Ag3PSe4 (Pmn21) by r²SCAN => ratio of bulk to shear moduli (K/G) 3.31, speed of sound (longitudinal) 3.20 km s⁻¹, vt 1.48 km s⁻¹, average acoustic velocity 1.67 km s⁻¹, Debye temperature 172 K, minimum lattice thermal conductivity 0.41 W/(m K)
Sr6Rh5O15 (R32) by r²SCAN => ratio of bulk to shear moduli (K/G) 2.15, speed of sound (longitudinal) 5.15 km s⁻¹, vt 2.76 km s⁻¹, average acoustic velocity 3.08 km s⁻¹, Debye temperature 385 K, minimum lattice thermal conductivity 1.0 W/(m K)